With r2SCAN, we obtain for a neutral v_Ti center in TiMn₂Pt [P4/mmm] (μ_Ti at the Ti-rich limit) a ΔE_f of 2.20 eV. With LDA, we obtain for cubic zirconium monocarbide a density of states within about 0.4 eV of the Fermi energy of 0.161 states/eV per atom. Calculations on a v_O center in ordered Hf₀.₅Zr₀.₅O₂ [P2₁] (site at 0.43 0.14 0.37, multiplicity 2, Wyckoff letter a) with DD-RSH-CAM (remark: further charges may be stable) yield a photoluminescence linewidth at 300 K for recombination of a valence-band hole with the defect in charge state +1 of 0.64 eV. Calculations on Ir-193 Moessbauer spectrometry of Mg₄Ir₂InSn [P6̄m2] with r2SCAN yield a ⟨δ⟩ relative to Ir metal of 0.13 mm/s.